compound & space group & theory & vibrational entropy (50 K) [J/(mol K)] & vibrational entropy (100 K) [J/(mol K)] & vibrational entropy (200 K) [J/(mol K)] & vibrational entropy (298 K) [J/(mol K)] & vibrational entropy (600 K) [J/(mol K)] & vibrational entropy (1000 K) [J/(mol K)] \\
\hline
orthorhombic TiP2S6 & Fdd2, No. 43 & r2SCAN meta-GGA & 28.8 & 77.4 & 167.4 & 236.7 & 378.9 & 489.6 \\